First-principles data

r²SCAN predicts that GaCrF6 (P3) has a cell volume V of 277.3 Å³ and a number of formula units Z of 3. HSE gives Pb4SnSe4Te (Cm) a cell volume V of 598.1 Å³, a number of atoms in the cell of 20 and a volume per atom of 29.91 Å³. GGA-PBEsol predicts that Y2Ba3O6 (Cmce) has a cell volume V of 802.6 Å³ and a number of atoms in the cell of 44. r²SCAN gives AlCuGeSe4 (I-4) a cell volume V of 327.9 Å³ and a number of atoms in the cell of 14. r²SCAN gives PdKRb (F-43m) a cell volume V of 497.6 Å³, a number of formula units Z of 4 and a volume per atom of 41.47 Å³. HSE gives WTl2O4 (P-3m1) a cell volume V (14 atoms) of 296.2 Å³. PET-OMAD-S (machine-learned potential) gives Cu2SiSe3 (Imm2) a cell volume V (12 atoms) of 243.6 Å³. r²SCAN predicts that Na2Ca3PaS6 (C2/m) has a cell volume V of 554.9 Å³ and a number of formula units Z of 2. GGA-PBEsol gives In2Fe (Fddd) (remark: not the ground state) a cell volume V of 435.3 Å³, a number of formula units Z of 8 and a volume per atom of 18.14 Å³. LAK gives Al2SnC2 (P-3m1) a cell volume V (5 atoms) of 70.67 Å³ and a volume per atom of 14.13 Å³. GGA-PBEsol predicts that ZrSiS (P4/nmm) has a cell volume V of 99.42 Å³ and a number of formula units Z of 2. GGA-PBE predicts that Pd3Fe2 (I4/mmm) has a cell volume V of 144.6 Å³ and a number of formula units Z of 2.